Computed values

r²SCAN run on hexagonal close-packed zirconium, dilute limit of Mn doping (remark: it replaces Zr) finished: heat of solution ΔH_sol from the pure element = 0.21 eV, heat of solution ΔH_sol at the solubility limit = 0.47 eV, ΔV = -7.9 Å³ per solute atom, impurity magnetic moment = 4.2 Bohr magnetons
r²SCAN run on platinum manganese (MnPt) (P4/mmm), dilute limit of Ga doping (remark: it replaces Mn; with a chemical potential of -1.23 eV for the replaced atom) finished: heat of solution ΔH_sol from the pure element = -0.79 eV